Calculated properties

- Cu$_{3}$Rh$_{2}$Sc$_{4}$ (No. 12): r²SCAN interband ε2 (0.5 eV) 91, interband ε2 (0.75 eV) 57, interband ε2 (1 eV) 40, interband ε2 (1.25 eV) 28, interband ε2 (1.5 eV) 20, interband ε2 (2 eV) 12
- Zn$_{2}$AgIr (No. 225): r²SCAN interband ε2 (0.5 eV) 41, interband ε2 (0.75 eV) 19, interband ε2 (1 eV) 19, interband ε2 (1.25 eV) 17, interband ε2 (1.5 eV) 13, interband ε2 (2 eV) 14
- Zn$_{2}$CoMo (No. 99): r²SCAN interband ε2 (0.5 eV) 28, interband ε2 (0.75 eV) 27, interband ε2 (1 eV) 33, interband ε2 (1.25 eV) 28, interband ε2 (1.5 eV) 29, interband ε2 (2 eV) 31
- Ga$_{3}$PtRu$_{2}$Sc$_{3}$ (No. 189): r²SCAN interband ε2 (3 eV) 14, interband ε2 (5 eV) 9.1
- AlZnBa (No. 63): r²SCAN+rVV10 interband ε2 (0.5 eV) 48, interband ε2 (0.75 eV) 23, interband ε2 (1 eV) 16, interband ε2 (1.25 eV) 13, interband ε2 (1.5 eV) 18, interband ε2 (2 eV) 12
- Ga$_{2}$RhSc$_{3}$ (No. 123): r²SCAN interband ε2 (3 eV) 12, interband ε2 (5 eV) 8.9
- Pd$_{12}$Sc$_{3}$Sb (No. 123): r²SCAN interband ε2 (0.5 eV) 45, interband ε2 (0.75 eV) 37, interband ε2 (1 eV) 29, interband ε2 (1.25 eV) 25, interband ε2 (1.5 eV) 23, interband ε2 (2 eV) 25
- Bi$_{2}$SrAs$_{2}$ (No. 166): r²SCAN+rVV10 interband ε2 (3 eV) 16, interband ε2 (5 eV) 7.1
- Y8P3NS3 (R-3m): r²SCAN interband ε2 (0.5 eV) 48, interband ε2 (0.75 eV) 16, interband ε2 (1 eV) 13, interband ε2 (1.25 eV) 11, interband ε2 (1.5 eV) 7.0, interband ε2 (2 eV) 3.3
- PdRu$_{4}$Y$_{5}$ (No. 123): r²SCAN interband ε2 (0.5 eV) 46, interband ε2 (0.75 eV) 24, interband ε2 (1 eV) 21, interband ε2 (1.25 eV) 18, interband ε2 (1.5 eV) 15, interband ε2 (2 eV) 11
- WAl2 (Cmcm): r²SCAN interband ε2 (3 eV) 18, interband ε2 (5 eV) 14
- Zn$_{3}$MgBa$_{2}$Ge$_{4}$ (No. 115): r²SCAN interband ε2 (0.5 eV) 27, interband ε2 (0.75 eV) 14, interband ε2 (1 eV) 9.7, interband ε2 (1.25 eV) 8.0, interband ε2 (1.5 eV) 13, interband ε2 (2 eV) 17
- SrNiBi3 (Pmn21): r²SCAN+rVV10 interband ε2 (3 eV) 13, interband ε2 (5 eV) 6.5
- Sn$_{3}$Au (No. 139): r²SCAN interband ε2 (0.5 eV) 50, interband ε2 (0.75 eV) 40, interband ε2 (1 eV) 52, interband ε2 (1.25 eV) 58, interband ε2 (1.5 eV) 48, interband ε2 (2 eV) 28
- Nb6 Pt1 V1 (Pm-3, No. 200): r²SCAN interband ε2 (3 eV) 17, interband ε2 (5 eV) 12
- La$_{6}$As$_{3}$TeS$_{2}$ (No. 12): r²SCAN+rVV10 interband ε2 (0.5 eV) 5.6, interband ε2 (0.75 eV) 1.7, interband ε2 (1 eV) 0.77, interband ε2 (1.25 eV) 0.48, interband ε2 (1.5 eV) 0.37, interband ε2 (2 eV) 1.4
- IrCoHfMg (No. 216): r²SCAN interband ε2 (0.5 eV) 41, interband ε2 (0.75 eV) 34, interband ε2 (1 eV) 28, interband ε2 (1.25 eV) 20, interband ε2 (1.5 eV) 16, interband ε2 (2 eV) 18
- Au$_{2}$ScSr (No. 225): r²SCAN interband ε2 (3 eV) 7.6, interband ε2 (5 eV) 7.1
- SrCu4Ag8 (I4/mmm): r²SCAN interband ε2 (3 eV) 5.8, interband ε2 (5 eV) 3.6
- IrLaSb$_{2}$ (No. 65): r²SCAN+rVV10 interband ε2 (3 eV) 16, interband ε2 (5 eV) 11
- In$_{2}$MnSc$_{6}$ (No. 189): r²SCAN interband ε2 (0.5 eV) 34, interband ε2 (0.75 eV) 32, interband ε2 (1 eV) 29, interband ε2 (1.25 eV) 21, interband ε2 (1.5 eV) 19, interband ε2 (2 eV) 12
- cubic potassium hexabromoiridate: r²SCAN+rVV10 interband ε2 (3 eV) 1.6, interband ε2 (5 eV) 2.6
- Al$_{4}$AuLa (No. 63): r²SCAN interband ε2 (0.5 eV) 71, interband ε2 (0.75 eV) 58, interband ε2 (1 eV) 46, interband ε2 (1.25 eV) 37, interband ε2 (1.5 eV) 30, interband ε2 (2 eV) 26
- GaZnRhMn (No. 216): r²SCAN interband ε2 (0.5 eV) 35, interband ε2 (0.75 eV) 9.5, interband ε2 (1 eV) 8.8, interband ε2 (1.25 eV) 10, interband ε2 (1.5 eV) 10, interband ε2 (2 eV) 11
- Rh$_{4}$MgSc$_{5}$ (No. 123): r²SCAN interband ε2 (0.5 eV) 102, interband ε2 (0.75 eV) 58, interband ε2 (1 eV) 31, interband ε2 (1.25 eV) 23, interband ε2 (1.5 eV) 17, interband ε2 (2 eV) 11
- Pt$_{6}$TiSc$_{5}$ (No. 71): r²SCAN interband ε2 (0.5 eV) 51, interband ε2 (0.75 eV) 25, interband ε2 (1 eV) 21, interband ε2 (1.25 eV) 18, interband ε2 (1.5 eV) 13, interband ε2 (2 eV) 9.0
- RuYSi$_{3}$ (No. 107): r²SCAN interband ε2 (3 eV) 15, interband ε2 (5 eV) 11
- YCu4In8 (I4/mmm): r²SCAN interband ε2 (0.5 eV) 106, interband ε2 (0.75 eV) 73, interband ε2 (1 eV) 64, interband ε2 (1.25 eV) 62, interband ε2 (1.5 eV) 49, interband ε2 (2 eV) 33
- ZnTiZr$_{4}$ (No. 65): r²SCAN interband ε2 (0.5 eV) 52, interband ε2 (0.75 eV) 49, interband ε2 (1 eV) 43, interband ε2 (1.25 eV) 38, interband ε2 (1.5 eV) 34, interband ε2 (2 eV) 26
- MgIr4Zn8 (I4/mmm): r²SCAN interband ε2 (3 eV) 6.4, interband ε2 (5 eV) 13
- Al$_{2}$Au$_{4}$Mg$_{3}$ (No. 12): r²SCAN interband ε2 (0.5 eV) 53, interband ε2 (0.75 eV) 43, interband ε2 (1 eV) 52, interband ε2 (1.25 eV) 30, interband ε2 (1.5 eV) 20, interband ε2 (2 eV) 20
- Sc$_{6}$SbAs$_{5}$ (No. 12): r²SCAN interband ε2 (3 eV) 13, interband ε2 (5 eV) 7.6